DFT results

Calculations on Mg₄SO₃ (Amm2) with r2SCAN yield a unit-cell volume of 234.6 Å³, a number of formula units Z of 2 and a volume per atom of 14.66 Å³.
With r2SCAN+rVV10, we obtain for Cs₂CaH₄ (I4/mmm) a unit-cell volume (14 atoms) of 318.1 Å³.
With r2SCAN+D3(BJ), we obtain for Ge3TeSSe4 (P3m1) a unit-cell volume of 208.7 Å³ and a number of formula units Z of 1.
Calculations on Fe2N3 (P-3m1) with PET-OMat-S (machine-learned potential) yield a unit-cell volume (Z = 1) of 40.02 Å³.
With PBEsol, we obtain for Ge3SiO8 (C2/m) a unit-cell volume of 216.4 Å³ and a number of atoms in the cell of 24.
With PET-OMat-S (machine-learned potential), we obtain for Ga6PAs5 (C2) a unit-cell volume (24 atoms) of 559.2 Å³.
Calculations on Mg2Fe2O5 (Cmcm) with r2SCAN+rVV10 yield a unit-cell volume (36 atoms) of 346.7 Å³ and a volume per atom of 9.630 Å³.
With r2SCAN, we obtain for Ba₃SrB₈S₁₆ (P422) a unit-cell volume (28 atoms) of 589.1 Å³.
With r2SCAN+rVV10, we obtain for spinel Lu₂MgSe₄ a unit-cell volume (Z = 8) of 1484 Å³.
With r2SCAN, we obtain for LiBaBi (P6₃/mmc) a unit-cell volume (6 atoms) of 201.8 Å³.
With PBEsol, we obtain for Mg₂LaSi₂ (P4/mmm) a unit-cell volume (Z = 1) of 105.5 Å³ and a volume per atom of 21.11 Å³.
With r2SCAN, we obtain for monoclinic Ta₆S a unit-cell volume (56 atoms) of 979.4 Å³.